| formula | space group | theory | real dielectric function ε1(633 nm) | dielectric loss factor ε″ at 633 nm wavelength |
|---|---|---|---|---|
| Fe3Rh2 | I4/mmm | r2SCAN meta-GGA | 3.0 | 25 |
| RaLaCl4 | C2/c | r2SCAN+rVV10 | 2.3 | 2.9 |